crystal & space group & theory & mean interband ε2 from 800 to 2500 nm \\
\hline
YNi3P2 & C2/m & r²SCAN & 33 \\
ScHfSnC & P6$_{3}$mc, No. 186 & r²SCAN & 31 \\
V$_{4}$Mo$_{2}$Al$_{3}$C$_{3}$ & C2/c, No. 15 & r²SCAN & 24 \\
Zr$_{2}$Ru$_{5}$GeB$_{2}$ & P4/mbm, No. 127 & r²SCAN & 20 \\
MgZrGa & I4/mmm, No. 139 & r²SCAN & 25 \\
LaRu$_{2}$Sn$_{2}$ & I4/mmm, No. 139 & r²SCAN & 20 \\
Y3Rh2Si3 & Cmcm & r²SCAN & 27 \\
CuAu$_{5}$Ga$_{2}$ & Pbam, No. 55 & r²SCAN & 51 \\
Y$_{3}$RuGa$_{3}$ & C2/m, No. 12 & r²SCAN & 33 \\
YRh$_{2}$B$_{2}$C & I4/mmm, No. 139 & r²SCAN & 23 \\
ZrTi2AuC & P4/mmm & r²SCAN & 20 \\
Sc$_{2}$TiIr$_{5}$B$_{2}$ & P4/mbm, No. 127 & r²SCAN & 17 \\
MnPdPt2 & I4/mmm & r²SCAN & 53 \\
NiRu$_{4}$Ir$_{4}$ & I4/mmm, No. 139 & r²SCAN & 119 \\
Rh$_{2}$Te & Pnma, No. 62 & r²SCAN & 32 \\
Sc$_{4}$BiPSe$_{2}$ & P2/m, No. 10 & r²SCAN & 7.5 \\
TaPt$_{2}$Se$_{3}$ & P2$_{1}$/m, No. 11 & r2SCAN+rVV10 & 13 \\
PdCu$_{9}$Au$_{2}$ & P4/mmm, No. 123 & r²SCAN & 50 \\
NbWIrPt & Pmmm, No. 47 & r²SCAN & 26 \\
Pt$_{5}$CuZn$_{4}$ & P4/mmm, No. 123 & r²SCAN & 18 \\
Ta$_{3}$Au & P4/mmm, No. 123 & r²SCAN & 44 \\
Sc$_{3}$CoAl$_{3}$Sn$_{2}$ & P$\bar{6}$2m, No. 189 & r²SCAN & 17 \\
La$_{3}$RhPd$_{2}$InSn$_{2}$ & Amm2, No. 38 & r²SCAN & 26 \\
SrIr$_{3}$Si$_{7}$ & R$\bar{3}$c, No. 167 & r²SCAN & 15 \\
Ni4Pt5Zn & P4/mmm & r²SCAN & 42 \\
HfTiCAs & P6$_{3}$mc, No. 186 & r²SCAN & 14 \\
La$_{2}$AuAl$_{3}$ & Fmmm, No. 69 & r²SCAN & 29 \\
Ti$_{4}$CuZnN$_{2}$ & P$\bar{6}$m2, No. 187 & r²SCAN & 37 \\
Y$_{3}$IrGa$_{3}$ & C2/m, No. 12 & r²SCAN & 32 \\
Y3ScZn2 & P4/mmm & r²SCAN & 25 \\
Rh$_{2}$TaSi & I4/mmm, No. 139 & r²SCAN & 27 \\
ScNb2Mn3 & P4/mmm & r²SCAN & 31 \\